Cs2NaSbBr6 (Fm-3m), (100) surface by r²SCAN+rVV10 → surface energy per unit area 0.2 J m⁻²
Y2ScPt9 (P4/mmm) by r²SCAN → 450 nm reflectance 65 %, 550 nm reflectance 60 %, 633 nm reflectance 52 %, 650 nm reflectance 51 %
Bi2Se3 (Pmma, no. 51), without spin polarization by r²SCAN+rVV10 → mass per unit volume 7.52 g cm⁻³, cohesion energy 3.02 eV/atom, N(EF) 0.036 per eV per atom; vs expt.: Bi2Se3 (R-3m): density 7.51 g/cm³ (298 K), cohesive energy 2.62 eV per atom (heats of formation)
CuZr4Se4S4 (F-43m, no. 216) by r²SCAN → bulk modulus B0 64 GPa
PdAg3 (Pm-3m, no. 221) by r²SCAN → electric field gradient (EFG) Vzz at palladium nuclei 0.00 ×10²¹ V/m², electric field gradient (EFG) Vzz at silver nuclei 3.41 ×10²¹ V/m², quadrupole asymmetry parameter for silver 0.00
Cs2RbBi2Cl9 (P321, no. 150) by r²SCAN+rVV10 → Bi–Cl nearest-neighbor distance 2.58 Å, Rb–Cl nearest-neighbor distance 3.41 Å, Cs–Cl nearest-neighbor distance 3.66 Å
tetradymite (Bi14Te13S8), Ru at the Bi position (Ru_Bi) by the study of a defect in HSE06 (with r²SCAN+rVV10's lattice and size correction) → EC − ED (HSE06) 0.73 eV, HSE06 defect acceptor level above the VBM 0.62 eV, deepest defect energy level above the VBM or below the CBM, whichever is closer (DFT-HSE06) 0.21 eV
Mg5TiGa2 (C222) by r²SCAN → lowest optical-branch frequency at the BZ center (negative for an imaginary mode) 69.82 cm^-1
Y4PtSe3 (I4/mmm, no. 139) by r²SCAN → bulk modulus B0 75 GPa
RbK2GdV2O8 (P-3m1) by r²SCAN → magnitude of the K quadrupole coupling constant 1.01 MHz, highest pure quadrupole resonance frequency of potassium 0.506 MHz, electric field gradient (EFG) Vzz at gadolinium nuclei -4.74 ×10²¹ V/m², quadrupole asymmetry parameter for gadolinium 0.00, magnitude of the Gd quadrupole coupling constant 146 MHz, highest pure quadrupole resonance frequency of gadolinium 72.8 MHz
Y6Ag3Al (P21/m, no. 11) by r²SCAN → ⟨V_Bader⟩(Y) 19.7 Å^3, ⟨V_Bader⟩(Ag) 34.7 Å^3, ⟨V_Bader⟩(Al) 38.1 Å^3
LuSBr (Pmmn, no. 59) by r²SCAN+rVV10 → number of electrons in occupied 5d states per Lu atom 1.8, number of electrons in occupied 4f states per Lu atom 14, occupied Lu 4f band center relative to the valence band maximum -3.60 eV, number of electrons in occupied 3p states per S atom 4.7, occupied S 3p band center relative to the valence band maximum -1.76 eV, number of electrons in occupied 4p states per Br atom 5.3